Calculated properties

Hf₂Zr₂N₃ (space group R3m, No. 160) by PET-OMAD-S (machine-learned potential) → conventional cell volume (hexagonal axes, 21 atoms) 277.8 Å³
Li₂Pd (space group P3̄m1, No. 164) by r²SCAN → volume of the unit cell (Z = 1) 41.70 Å³
TaReSn2S8 (space group Pmm2) by PBE+D3(BJ) → unit cell volume (12 atoms) 244.8 Å³
Sn3Ge5 (space group Pm) by GGA-PBEsol → cell volume 218.3 Å³, number of atoms in the cell 8
BaCaZn (space group P4/nmm, No. 129) by r2SCAN+rVV10 → cell volume (6 atoms) 212.1 Å³, volume per atom 35.35 Å³
LiAs2O6 (space group C2/m) by r2SCAN+rVV10 → unit-cell volume 175.0 Å³, number of formula units Z 2, volume per atom 9.720 Å³
NiCu₂AuSn₂ (space group I4mm, No. 107) by GGA-PBE → cell volume V (Z = 2) 202.6 Å³
BaCo₂Ge (space group P6₃/mmc, No. 194) by DFT-LDA (remark: doubtful) → volume of the conventional unit cell 154.5 Å³, number of atoms in the cell 8, volume per atom 19.31 Å³
RbO (space group Immm, No. 71) by r²SCAN → unit cell volume 177.5 Å³, number of atoms in the cell 8
Sr₂MgSb₂ (space group Cmc2₁, No. 36) by PET-OMat-S (machine-learned potential) → cell volume 694.0 Å³, number of formula units Z 4, volume per atom 34.70 Å³
K₃NbO₄ (space group Imm2, No. 44) by DFT-LDA → cell volume V 321.1 Å³, number of atoms in the cell 16
VFe (space group C2/c) by MACE-MPA-0 (machine-learned potential) → unit cell volume 96.28 Å³, number of atoms in the cell 8
Ti₆N₅ (space group C2/m, No. 12) by r²SCAN → cell volume V (22 atoms) 225.9 Å³
Pt₇Au (space group Fm3̄m, No. 225) by N12 → unit cell volume (32 atoms) 492.6 Å³, volume per atom 15.39 Å³
MgZr3 (space group P-6m2) by HISS+SOC → cell volume 94.78 Å³, number of atoms in the cell 4, volume per atom 23.70 Å³
BaSeF (space group C2/m, No. 12) by r2SCAN+rVV10 → unit cell volume (12 atoms) 293.2 Å³
AuO4I (space group I-42m) by DFT-LDA (remark: doubtful: it relaxed to a cell whose proportions differ from the given one's by over 8%) → volume of the unit cell (12 atoms) 175.8 Å³
SnPbO₂ (space group Cm, No. 8) by DFT-LDA → volume of the unit cell (16 atoms) 277.5 Å³, volume per atom 17.35 Å³
α-MoSi₂ (space group I4/mmm, No. 139) by GGA-PBEsol → volume of the conventional unit cell (Z = 2) 79.62 Å³
WNbSe₂Te₂ (space group P3m1, No. 156) by rev-vdW-DF2 → unit cell volume (12 atoms) 283.9 Å³
CeOs4B4 (space group P42/n) by r²SCAN → conventional cell volume 227.9 Å³, number of atoms in the cell 18, volume per atom 12.66 Å³
TaMo₇ (space group Immm, No. 71) by r²SCAN → volume of the unit cell (Z = 2) 254.4 Å³
K₂AgLuCl₆ (space group Fm3̄m, No. 225) by PET-OMat-S (machine-learned potential) → cell volume 1189 Å³, number of atoms in the cell 40
AlCu (space group P3m1, No. 156) by GGA-PBEsol → cell volume V (6 atoms) 81.05 Å³
CoRuAs (space group F4̄3m, No. 216) by MS-B86bl → cell volume V (Z = 4) 169.3 Å³
Gd (space group Cmme) by r²SCAN → cell volume V (4 atoms) 136.2 Å³
RuSi (space group F4̄3m, No. 216) by PET-OMAD-S (machine-learned potential) → unit cell volume (Z = 4) 145.1 Å³
RbHgGeF₆ (space group C2/m, No. 12) by HSE → conventional cell volume (36 atoms) 635.0 Å³
AgCu8 (space group P-31m) by r²SCAN → cell volume 109.5 Å³, number of atoms in the cell 9
RaMnOsO6 (space group C2) by r2SCAN+U → cell volume (18 atoms) 269.1 Å³, volume per atom 14.95 Å³
Pb3HgS4 (space group P4/mmm) by PET-OMat-S (machine-learned potential) → unit cell volume 206.9 Å³, number of atoms in the cell 8
Mg₂Au₂Ga (space group Fdd2, No. 43) by DFT-LDA → unit cell volume 703.6 Å³, number of formula units Z 8, volume per atom 17.59 Å³